First-principles data

At the r2SCAN level, W₂Ni₅Pt₅ in C2/m, no. 12 shows a calculated bandgap of 0.00 eV.

At the LDA level, neutral v(As) in AsP₃ in R3, no. 146 (36-atom cell, P-rich) (remark: doubtful: it includes the strain energy of another functional's geometry) shows an E_f of 2.62 eV.